trigonal SmThN2Cl [P3m1, no. 156]; r²SCAN (remark: 4f moments left out); total spin moment 0.00 μB per formula unit
FeMoO4 [I4/mmm]; r²SCAN+U; net moment 0.62 μB per formula unit
ZnNiAlO4 [C2/c]; r²SCAN+U; total spin moment 0.00 μB/formula unit
hexagonal zirconium trichloride [P63/mcm, no. 193]; vdW-DF2; net magnetic moment 0.00 μB/formula unit
orthorhombic LaCoGe2 [Cmcm, no. 63]; r²SCAN; net magnetic moment 0.00 μB/formula unit
hexagonal lithium potassium tungstate [P63, no. 173]; GGA-PBE; total magnetic moment per formula unit 0.00 μB
hexagonal Cr5CuGe3 [P63/mcm, no. 193]; GGA-PBE (remark: another spin order may be lower); net magnetic moment per formula unit 7.05 μB
Mn3SnN antiperovskite; HSE (remark: other calculations of this phase find no net moment); magnetic moment 13.69 μB/formula unit
cubic triiron silicide [Pm-3n, no. 223]; GGA-PBEsol; net moment 6.30 μB per formula unit
tetragonal La2Cu2Tl [P4/mbm, no. 127]; GGA-PBE; total magnetic moment 0.00 μB per formula unit
Ti2TaNbO8 [P1]; r²SCAN+U (remark: the magnetic order is undecided); total spin moment per formula unit 2.00 μB
KSr2Ti2OsO9 [P-3m1]; r²SCAN+U; magnetic moment 0.00 μB/formula unit
TaFeGe [P4/nmm]; r²SCAN; net moment 0.00 μB/formula unit
trigonal V2TiS4Se2 [P3m1, no. 156]; DFT-LDA (remark: another spin order may be lower); net moment 1.36 μB per formula unit
RbMo3S3 [P63/m]; r²SCAN; net moment 0.00 μB/formula unit
rhombohedral Li2MgCoCl6 [R3, no. 146]; r²SCAN+U; total magnetic moment 0.00 μB/formula unit
monoclinic scandium oxyfluoride [P21/c, no. 14]; r²SCAN0; total spin moment per formula unit 0.00 μB
rhombohedral BaVF6 [R-3, no. 148]; GGA-PBEsol (remark: another spin order may be lower); magnetic moment 1.00 μB/formula unit
KAsO2 [Pbcm]; r²SCAN+rVV10; net moment 0.00 μB/formula unit
Au2CuSn [P63/mmc]; r²SCAN; total magnetic moment 0.00 μB/formula unit
Ca5Cr2BiO10 [I4/mmm]; r²SCAN; net moment per formula unit 0.02 μB
orthorhombic LiCa2LuSe4 [Cmmm, no. 65]; r²SCAN+rVV10; magnetic moment per formula unit 0.00 μB
monoclinic AgCo4MnTe5Se3 [Cm, no. 8]; HSE (remark: another spin order may be lower); total spin moment 4.05 μB per formula unit
tialite (aluminum titanate); r²SCAN+rVV10; net magnetic moment 0.00 μB/formula unit